{"compound": "sodium tantalum oxide Na2Ta4O11", "space_group": "No. 167", "system": "Ta self-interstitial (Ta_{i}), under the most favorable growth conditions for the defect", "method": "r2SCAN with HSE06 band edges", "remark": "further charges may be stable", "formation energy at the VBM for charge state +5 [eV]": -14.91, "formation energy at the VBM for charge state +4 [eV]": -11.19, "formation energy at the VBM for charge state +3 [eV]": -7.54, "formation energy at the VBM for charge state +2 [eV]": -3.44}
{"compound": "orthorhombic zinc germanium dinitride", "space_group": "No. 33", "system": "Al-on-Zn substitution (AlZn), host decomposition products as atomic reservoirs", "method": "r2SCAN with HSE06 band edges", "remark": "further charges may be stable", "formation energy at the VBM for charge state +1 [eV]": -1.73, "formation energy at the VBM for charge state 0 [eV]": 1.50}
{"compound": "Ga3O3(PO4)", "space_group": "No. 160", "system": "missing O atom (VO), 9b lattice site, (x, y, z) = (0.23, 0.77, 0.2), growth limit where this defect forms most easily", "method": "r2SCAN with HSE06 band edges", "remark": "further charges may be stable", "formation energy at the VBM for charge state +2 [eV]": -5.13, "formation energy at the VBM for charge state 0 [eV]": 1.11}
{"compound": "AgIn3P2Te2", "space_group": "No. 115", "system": "In antisite on the Ag site (InAg), under the most favorable growth conditions for the defect", "method": "r2SCAN+rVV10 with HSE06 band edges", "remark": "further charges may be stable", "formation energy at the VBM for charge state +2 [eV]": -0.21, "formation energy at the VBM for charge state 0 [eV]": 1.14}
{"compound": "C12H6Li2O4 (dilithium naphthalenedicarboxylate)", "space_group": "No. 14", "system": "missing O atom (VO), defect on 4e at 0.1, 0.67, 0.57, at the chemical potentials of the phases the host would decompose to", "method": "r2SCAN+rVV10 with HSE06 band edges", "formation energy at the VBM for charge state +2 [eV]": 1.49, "formation energy at the VBM for charge state +1 [eV]": 1.24, "formation energy at the VBM for charge state 0 [eV]": 2.74}
{"compound": "ZrGe2O6", "space_group": "No. 15", "system": "missing O atom (VO), Wyckoff site 8f, x = 0.13, y = 0.49, z = 0.95, optimal growth conditions for forming this defect", "method": "r2SCAN with HSE06 band edges", "formation energy at the VBM for charge state +2 [eV]": -5.54, "formation energy at the VBM for charge state 0 [eV]": 0.47, "formation energy at the VBM for charge state -1 [eV]": 5.40, "formation energy at the VBM for charge state -2 [eV]": 10.38}
{"compound": "SnO (tin(II) oxide)", "space_group": "No. 31", "system": "C-on-O substitution (CO), under the most favorable growth conditions for the defect", "method": "r2SCAN+rVV10 with HSE06 band edges", "formation energy at the VBM for charge state +4 [eV]": 2.81, "formation energy at the VBM for charge state +3 [eV]": 2.74, "formation energy at the VBM for charge state +2 [eV]": 2.96, "formation energy at the VBM for charge state +1 [eV]": 3.48, "formation energy at the VBM for charge state 0 [eV]": 4.12, "formation energy at the VBM for charge state -1 [eV]": 4.79}
{"compound": "MgZnSeS", "space_group": "No. 160", "system": "missing S atom (VS), under the most favorable growth conditions for the defect", "method": "r2SCAN with HSE06 band edges", "remark": "further charges may be stable", "formation energy at the VBM for charge state +2 [eV]": -0.37, "formation energy at the VBM for charge state +1 [eV]": 1.09, "formation energy at the VBM for charge state 0 [eV]": 2.22, "formation energy at the VBM for charge state -1 [eV]": 5.38, "formation energy at the VBM for charge state -2 [eV]": 9.11}
{"compound": "Na2AuSb", "space_group": "Cmcm", "system": "Ba on Au's site, in the growth that favours it most", "method": "r2SCAN+rVV10 with HSE06 band edges", "remark": "further charges may be stable", "formation energy at the VBM for charge state +1 [eV]": 1.77, "formation energy at the VBM for charge state 0 [eV]": 2.43}
{"compound": "In6TeO12", "space_group": "R-3", "system": "In vacancy, in the growth that favours it most", "method": "r2SCAN with HSE06 band edges", "remark": "further charges may be stable", "formation energy at the VBM for charge state +3 [eV]": 2.70, "formation energy at the VBM for charge state +2 [eV]": 3.10, "formation energy at the VBM for charge state +1 [eV]": 4.19, "formation energy at the VBM for charge state 0 [eV]": 5.95, "formation energy at the VBM for charge state -1 [eV]": 7.89, "formation energy at the VBM for charge state -2 [eV]": 9.74}
{"compound": "orthorhombic beryllium silicon nitride", "space_group": "No. 33", "system": "missing N atom (VN), at (0.08, 0.62, 0.37) on Wyckoff site 4a, growth optimized to form this defect", "method": "r2SCAN with HSE06 band edges", "formation energy at the VBM for charge state +3 [eV]": -2.93, "formation energy at the VBM for charge state +2 [eV]": -1.72, "formation energy at the VBM for charge state +1 [eV]": -0.90, "formation energy at the VBM for charge state 0 [eV]": 3.67, "formation energy at the VBM for charge state -1 [eV]": 8.71, "formation energy at the VBM for charge state -2 [eV]": 14.42}
{"compound": "Ag3Cu3P2S8", "space_group": "P1", "system": "Cl on S's site, site 1a at 0.4 0.5 0.78, in the growth that favours it most", "method": "r2SCAN with HSE06 band edges", "formation energy at the VBM for charge state +1 [eV]": 0.23, "formation energy at the VBM for charge state 0 [eV]": 1.25, "formation energy at the VBM for charge state -1 [eV]": 2.42}
{"compound": "tetragonal strontium titanium trioxide", "system": "Sr antisite on the Ti site (SrTi), under the most favorable growth conditions for the defect", "method": "r2SCAN with HSE06 band edges", "remark": "By its imaginary polar vibration the perfect crystal would distort at 0 K, and these numbers are for the undistorted form", "formation energy at the VBM for charge state -1 [eV]": 6.27, "formation energy at the VBM for charge state -2 [eV]": 7.00}
{"compound": "Ba2Ca(BO3)2", "space_group": "No. 12", "system": "Si-on-B substitution (SiB), under the most favorable growth conditions for the defect", "method": "r2SCAN with HSE06 band edges", "formation energy at the VBM for charge state +1 [eV]": -1.34, "formation energy at the VBM for charge state 0 [eV]": 2.25, "formation energy at the VBM for charge state -1 [eV]": 6.05}
{"compound": "AgMoO2(PO4)", "space_group": "No. 14", "system": "missing Ag atom (VAg), Wyck. 4e, frac. coords 0.08 0.21 0.13, defect's lowest-energy growth limit", "method": "r2SCAN with HSE06 band edges", "remark": "further charges may be stable", "formation energy at the VBM for charge state 0 [eV]": 1.26, "formation energy at the VBM for charge state -1 [eV]": 2.13}
{"compound": "BaSi7N10", "space_group": "No. 7", "system": "N self-interstitial (N_{i}), under the most favorable growth conditions for the defect", "method": "r2SCAN with HSE06 band edges", "formation energy at the VBM for charge state +3 [eV]": 2.21, "formation energy at the VBM for charge state +2 [eV]": 2.07, "formation energy at the VBM for charge state +1 [eV]": 2.70, "formation energy at the VBM for charge state 0 [eV]": 4.33, "formation energy at the VBM for charge state -1 [eV]": 7.38, "formation energy at the VBM for charge state -2 [eV]": 11.14}
{"compound": "molybdenite (moly disulfide)", "space_group": "No. 194", "system": "P-on-Mo substitution (PMo), under the most favorable growth conditions for the defect", "method": "r2SCAN+rVV10 with HSE06 band edges", "formation energy at the VBM for charge state +1 [eV]": 3.13, "formation energy at the VBM for charge state 0 [eV]": 3.07, "formation energy at the VBM for charge state -1 [eV]": 3.54, "formation energy at the VBM for charge state -2 [eV]": 5.06, "formation energy at the VBM for charge state -3 [eV]": 7.09}
{"compound": "BeCdSn2As4", "space_group": "I-4", "system": "Al on Be's site, in the growth that favours it most", "method": "r2SCAN+rVV10 with HSE06 band edges", "remark": "further charges may be stable", "formation energy at the VBM for charge state +1 [eV]": -0.34, "formation energy at the VBM for charge state 0 [eV]": 0.49}
{"compound": "Ba3ZnON2", "space_group": "No. 123", "system": "Li-on-Zn substitution (LiZn), under the most favorable growth conditions for the defect", "method": "r2SCAN with HSE06 band edges", "formation energy at the VBM for charge state 0 [eV]": 2.09, "formation energy at the VBM for charge state -1 [eV]": 2.09}
{"compound": "chalcopyrite silver aluminum ditelluride", "system": "missing Al atom (VAl), under the most favorable growth conditions for the defect", "method": "r2SCAN+rVV10 with HSE06 band edges", "formation energy at the VBM for charge state -3 [eV]": 4.44}
{"compound": "NaY(PO4)F", "space_group": "C2/m", "system": "Cl on O's site, site 4i at 0.24 0 0.99, in the growth that favours it most", "method": "r2SCAN with HSE06 band edges", "formation energy at the VBM for charge state +1 [eV]": -1.10, "formation energy at the VBM for charge state 0 [eV]": 4.14, "formation energy at the VBM for charge state -1 [eV]": 8.59}
{"compound": "cadmium zinc oxide CdZn4O5", "space_group": "No. 119", "system": "Al-on-Zn substitution (AlZn), Wyck. 4e, frac. coords 0 0 0.39, defect's lowest-energy growth limit", "method": "r2SCAN with HSE06 band edges", "remark": "further charges may be stable", "formation energy at the VBM for charge state +1 [eV]": -1.99}
{"compound": "RbNdMo2O8", "space_group": "Pbcn", "system": "F on O's site, site 8d at 0.23 0.41 0.68, in the growth that favours it most", "method": "r2SCAN with HSE06 band edges", "formation energy at the VBM for charge state +1 [eV]": -2.46, "formation energy at the VBM for charge state 0 [eV]": 1.42, "formation energy at the VBM for charge state -1 [eV]": 6.45}
{"compound": "magnesium cadmium selenide MgCdSe2", "space_group": "No. 160", "system": "Al-on-Mg substitution (AlMg), under the most favorable growth conditions for the defect", "method": "r2SCAN+rVV10 with HSE06 band edges", "formation energy at the VBM for charge state +1 [eV]": -1.49, "formation energy at the VBM for charge state 0 [eV]": 0.79}
{"compound": "strontium bismuth vanadium oxide Sr2BiV3O11", "space_group": "No. 2", "system": "Bi antisite on the Sr site (Bi_{Sr}), 2i, frac. coords. 0.15 0.25 0.48, growth conditions minimizing the defect's E_form", "method": "r2SCAN with HSE06 band edges", "formation energy at the VBM for charge state +3 [eV]": -4.06}
{"compound": "LiBO2 (lithium metaborate)", "space_group": "No. 122", "system": "Si-on-B substitution (SiB), under the most favorable growth conditions for the defect", "method": "r2SCAN with HSE06 band edges", "formation energy at the VBM for charge state +1 [eV]": -3.42, "formation energy at the VBM for charge state 0 [eV]": 3.88, "formation energy at the VBM for charge state -1 [eV]": 11.21, "formation energy at the VBM for charge state -2 [eV]": 20.14, "formation energy at the VBM for charge state -3 [eV]": 29.48}
{"compound": "zinc gold fluoride ZnAu2F8", "space_group": "No. 14", "system": "Au self-interstitial (Au_{i}), under the most favorable growth conditions for the defect", "method": "r2SCAN with HSE06 band edges", "formation energy at the VBM for charge state +1 [eV]": -0.21, "formation energy at the VBM for charge state 0 [eV]": 2.51, "formation energy at the VBM for charge state -1 [eV]": 5.71}
{"compound": "sinoite (disilicon dinitride oxide)", "system": "B-on-O substitution (BO), under the most favorable growth conditions for the defect", "method": "r2SCAN with HSE06 band edges", "remark": "further charges may be stable", "formation energy at the VBM for charge state +1 [eV]": 2.51, "formation energy at the VBM for charge state 0 [eV]": 4.91, "formation energy at the VBM for charge state -2 [eV]": 13.85}
{"compound": "InAsS3", "space_group": "No. 62", "system": "In antisite on the As site (InAs), under the most favorable growth conditions for the defect", "method": "r2SCAN+rVV10 with HSE06 band edges", "remark": "further charges may be stable", "formation energy at the VBM for charge state 0 [eV]": 0.37, "formation energy at the VBM for charge state -2 [eV]": 4.50}
{"compound": "α-Si3N4", "space_group": "P31c", "system": "interstitial C, in the growth that favours it most", "method": "r2SCAN with HSE06 band edges", "formation energy at the VBM for charge state +4 [eV]": 2.74, "formation energy at the VBM for charge state +3 [eV]": 2.94, "formation energy at the VBM for charge state +2 [eV]": 2.68, "formation energy at the VBM for charge state +1 [eV]": 4.26, "formation energy at the VBM for charge state 0 [eV]": 6.49, "formation energy at the VBM for charge state -1 [eV]": 9.85}
{"compound": "Na2BeSiO4", "space_group": "No. 14", "system": "H in an interstitial position (H_{i}), under the most favorable growth conditions for the defect", "method": "r2SCAN with HSE06 band edges", "formation energy at the VBM for charge state +1 [eV]": -1.78, "formation energy at the VBM for charge state 0 [eV]": 3.50, "formation energy at the VBM for charge state -1 [eV]": 7.50}
{"compound": "gallium aluminum antimonide Ga3AlSb4", "space_group": "No. 215", "system": "Mg-on-Ga substitution (MgGa), under the most favorable growth conditions for the defect", "method": "r2SCAN+rVV10 with HSE06 band edges", "formation energy at the VBM for charge state 0 [eV]": 0.81, "formation energy at the VBM for charge state -1 [eV]": 0.83}